Calculated properties

NiCoO2 in R-3m
functional: HSE06 hybrid DFT
unit cell volume (hexagonal axes, Z = 3): 113.2 Å³
volume per atom: 9.433 Å³

MoW2Ni3P3 in Amm2
functional: r2SCAN meta-GGA
unit cell volume: 218.6 Å³
number of formula units Z: 2
volume per atom: 12.15 Å³

phenacite-type lithium tungstate
functional: r2SCAN meta-GGA
unit cell volume (hexagonal axes): 1700 Å³
number of formula units Z: 18
volume per atom: 13.50 Å³

Sr2Zr2Ir4Ga in C2/m
functional: PET-MAD-S 1.6 (machine-learned potential)
remark: doubtful: it relaxed to a cell whose proportions differ from the given one's by over 8%
unit cell volume (Z = 2): 370.6 Å³